Calculated properties

## B4NiO7 (No. 63)
r²SCAN+U results
net magnetic moment μ: 0.0 μ_B/atom

## Fe2MgY (No. 99)
r2SCAN results
remark: the magnetic order is undecided
net magnetic moment μ: 1.3 μ_B/atom

## BaCrIO6 (No. 149)
r2SCAN results
net magnetic moment μ: 0.0 μ_B/atom

## InSbSe (No. 62)
r2SCAN results
net magnetic moment μ: 0.0 μ_B/atom

## ILaN2Pu (No. 11)
r2SCAN results
net magnetic moment μ: 0.0 μ_B/atom

## Au4MnZn (No. 12)
r2SCAN results
net magnetic moment μ: 0.0 μ_B/atom

## Li8N12W6Zr (No. 162)
r2SCAN results
net magnetic moment μ: 0.0 μ_B/atom

## B2PTi5 (No. 140)
r2SCAN results
net magnetic moment μ: 0.0 μ_B/atom